Calculated properties

Within PBEsol, Ti2TaSi3 [Cmmm] is found to have a cell volume V (12 atoms) of 175.3 Å³.
C5H3CdN5O2 [P2_1/c] was studied in r2SCAN+rVV10, where its cell volume V equals 736.0 Å³, its number of formula units Z equals 4 and its volume per atom equals 11.50 Å³.
Within PET-OMAD-S (machine-learned potential), the Ti-Sn compound Ti10Sn7 [P-31m] is found to have a cell volume V of 316.7 Å³ and a number of atoms in the cell of 17.
Within r2SCAN+D4, Hg2 O4 S1 [C2/c] is found to have a cell volume V (Z = 4) of 488.0 Å³.
Within PBEsol, magnesium zinc oxide (MgZnO2) [P-4m2] is found to have a cell volume V of 47.28 Å³, a number of formula units Z of 1 and a volume per atom of 11.82 Å³.
Within r2SCAN, indium vanadium oxide (In2VO5) [Pnma] is found to have a cell volume V (Z = 4) of 374.1 Å³.
Within HSE06, magnesium titanium oxide (Mg6TiO8) [Fm-3m] is found to have a cell volume V of 596.6 Å³ and a number of formula units Z of 4.
Within optB88-vdW, ordered CaZr0.5Hf0.5O3 [Fm-3m] is found to have a cell volume V (40 atoms) of 552.9 Å³ and a volume per atom of 13.82 Å³.
Within PBE, chromium gold carbide (Cr3Au3C) [Fd-3m] is found to have a cell volume V (Z = 16) of 1632 Å³.
Within SevenNet-l3i5 (machine-learned potential), the Mn-Co-Pd compound Mn2CoPd [P4/mmm] is found to have a cell volume V (4 atoms) of 53.97 Å³.
Within r2SCAN, technetium nickel carbide (Tc4NiC2) [C2/m] is found to have a cell volume V (28 atoms) of 318.6 Å³ and a volume per atom of 11.38 Å³.
Within PBEsol, Hg4 Se1 Te3 [P-4m2] is found to have a cell volume V of 265.5 Å³, a number of formula units Z of 1 and a volume per atom of 33.19 Å³.
Within r2SCAN, Sr3Mg9As8 [P-3m1] is found to have a cell volume V (20 atoms) of 483.6 Å³.
Within r2SCAN+U, cadmium nickel plutonium oxide (CdNiPuO6) [C2/c] is found to have a cell volume V of 451.1 Å³, a number of atoms in the cell of 36 and a volume per atom of 12.53 Å³.
Within r2SCAN, the Mn-Co-Pt compound MnCoPt2 [P4/mmm] (remark: not the ground state; doubtful) is found to have a cell volume V of 56.72 Å³, a number of formula units Z of 1 and a volume per atom of 14.18 Å³.
Within PET-OMat-S (machine-learned potential), Br4 Cl2 In1 Rb1 Sn1 [C2] is found to have a cell volume V of 701.3 Å³, a number of atoms in the cell of 18 and a volume per atom of 38.96 Å³.
Within HSE06, the Cr-Co-Ir compound Cr2Co3Ir3 [Fmmm] (remark: doubtful: the cell isn't fully relaxed) is found to have a cell volume V (32 atoms) of 434.6 Å³ and a volume per atom of 13.58 Å³.
Within r2SCAN, the Hf-Nb-Cr compound HfNbCr4 [F-43m] is found to have a cell volume V of 340.1 Å³ and a number of atoms in the cell of 24.
Within PBEsol, zinc-blende TiC [F-43m] is found to have a cell volume V (8 atoms) of 103.0 Å³.
Within r2SCAN-L, the Sc-Rh-Au compound ScRhAu2 [I4/mmm] is found to have a cell volume V (8 atoms) of 136.0 Å³.
Within PET-OMAD-S+D3(BJ) (machine-learned potential), tetragonal perovskite NaTaO3 is found to have a cell volume V of 116.6 Å³ and a number of formula units Z of 2.
Ag4Zn2Br3Cl5 [P-43m] was studied in r2SCAN, where its cell volume V (56 atoms) equals 1360 Å³ and its volume per atom equals 24.29 Å³.
BaSrTiS4 [I4mm] was studied in r2SCAN, where its cell volume V equals 345.3 Å³, its number of atoms in the cell equals 14 and its volume per atom equals 24.66 Å³.
Within r2SCAN+D3(BJ), S3 Se1 Sn1 W1 [P3m1] is found to have a cell volume V of 124.4 Å³ and a number of atoms in the cell of 6.
Within r2SCAN, Ba2 H1 O3 Y1 [P4/nmm] is found to have a cell volume V of 265.0 Å³, a number of atoms in the cell of 14 and a volume per atom of 18.93 Å³.
Within PBEsol, Al6AsSb5 [Pm] is found to have a cell volume V (12 atoms) of 338.4 Å³.
vacancy-ordered double perovskite Rb2SnBr6 [Fm-3m] was studied in SevenNet-l3i5 (machine-learned potential), where its cell volume V equals 1326 Å³, its number of formula units Z equals 4 and its volume per atom equals 36.82 Å³.
the Fe-Co compound Fe5Co4 [I4/mmm] was studied in EAM (force field), where its cell volume V equals 205.1 Å³, its number of formula units Z equals 2 and its volume per atom equals 11.39 Å³.
Within SG4, MoCu2 [I4/mmm] is found to have a cell volume V (6 atoms) of 76.34 Å³.
Within PBEsol, copper manganese oxide (CuMnO2) [P-1] is found to have a cell volume V (Z = 1) of 44.66 Å³.
the Fe-Co-Al compound Fe11Co7Al2 [P-4m2] was studied in r2SCAN, where its cell volume V equals 228.8 Å³ and its number of formula units Z equals 1.
Al1 Au1 B4 Cd4 F28 [P-1] was studied in r2SCAN+rVV10, where its cell volume V (Z = 1) equals 446.5 Å³.